Sc$_2$IrIn [#225]; r²SCAN+rVV10; magnetic moment per formula unit: 0.00 μB
Ti$_2$Cr$_2$GaC$_3$ [#194]; GGA-PBEsol; total magnetic moment: 0.00 μB per formula unit
ilmenite-type NaMnCl$_3$; GGA-PBEsol (remark: other calculations of this phase find no net moment); total magnetic moment per formula unit: 5.0 μB
HfZrCo$_4$ [#164]; OFR2 (remark: another spin order may be lower); magnetic moment: 2.99 μB per formula unit
Hg$_2$CrO$_4$ [#139]; GGA-PBEsol (remark: another spin order may be lower); net moment: 0.96 μB/formula unit
LaAcAg2Sb4 [Cm]; r²SCAN+rVV10; net moment per formula unit: 0.00 μB
Ca$_4$Bi$_9$CdSbO$_{30}$ [#143]; HSEsol; total magnetic moment: 0.00 μB/formula unit
Tl$_2$InTaS$_5$ [#11]; r²SCAN; net magnetic moment: 0.00 μB/formula unit
MgRuGe [#62]; r²SCAN+rVV10; total magnetic moment per formula unit: 0.00 μB
Sc4FeCo3 [P4/mmm]; GGA-PBEsol; total spin moment: 0.21 μB/formula unit
TeS [#66]; r²SCAN+rVV10; total magnetic moment per formula unit: 0.00 μB
Co$_6$AgNi [#187]; vdW-DF-C09 (remark: another spin order may be lower); net magnetic moment per f.u.: 10.65 Bohr magnetons
FeCoB2 [Pmn21]; rSCAN; total magnetic moment per formula unit: 1.18 μB
Sr$_2$TiFeO$_6$ [#225]; DFT-LDA (remark: doubtful; other calculations of this phase find no net moment); net magnetic moment: 2.01 μB per formula unit
Nb$_2$CrP [#5]; GGA-PBE; total magnetic moment per formula unit: 0.00 μB
ScMg$_7$N$_2$ [#164]; r²SCAN; net magnetic moment: 0.00 μB per formula unit
Ba2SnO3 [P21/c]; r²SCAN+rVV10; total magnetic moment per formula unit: 0.00 μB
DyCuPb [#216]; MS-B86bl (remark: another spin order may be lower); net magnetic moment: 4.85 μB/formula unit
MgAl$_7$P$_7$Te [#26]; r²SCAN; total magnetic moment: 0.00 μB per formula unit
Cs4Te2Se3S [P1]; r²SCAN+rVV10; magnetic moment: 0.00 μB per formula unit
Y$_2$MnAlO$_6$ [#123]; DFT-LDA (remark: doubtful; another spin order may be lower); net moment: 2.16 μB/formula unit
Pb$_2$ZnTeO$_6$ [#146]; HSE; magnetic moment per formula unit: 0.00 μB
CoPt2Cu4 [Immm]; GGA-PBEsol (remark: another spin order may be lower); total magnetic moment per formula unit: 2.05 μB
BaMnZnF$_6$ [#149]; HSE; total spin moment: 5.00 μB per formula unit
Gd$_9$O$_3$N$_7$ [#8]; GGA-PBE; magnetic moment: 35.00 μB per formula unit
Al$_4$SnO$_7$ [#31]; r²SCAN; magnetic moment: 0.00 μB per formula unit
K2BaHgBi2 [Pmc21]; r²SCAN+rVV10; total magnetic moment per formula unit: 0.00 μB
MAX-phase Cr$_2$GaN; r²SCAN (remark: other calculations of this phase find no net moment); total magnetic moment: 4.83 μB/formula unit
PdV2O6 [P42/mnm]; r²SCAN+U; magnetic moment: 0.00 μB/formula unit
BiTa3S6 [P6322]; r²SCAN; magnetic moment: 0.00 μB/formula unit
A15 Ti$_3$Ir; r²SCAN; total magnetic moment: 0.4 μB per formula unit
Cs$_3$SbS$_3$ [#161]; GGA-PBE; total magnetic moment per formula unit: 0.00 μB